Simulation summary

[HSE06 hybrid DFT] LaIrRh (Imma): conventional cell volume = 223.3 Å³, number of atoms in the cell = 12
[r2SCAN+U+rVV10] NaNi3O6 (C2/m, No. 12): conventional cell volume (20 atoms) = 225.0 Å³
[AM05] Fe3Ga2Al (P4/mmm, No. 123): conventional cell volume (Z = 1) = 69.37 Å³, volume per atom = 11.56 Å³
[PET-OMAD-S (machine-learned potential)] SrPtSi2Ge (I4mm, No. 107): conventional cell volume = 188.4 Å³, number of atoms in the cell = 10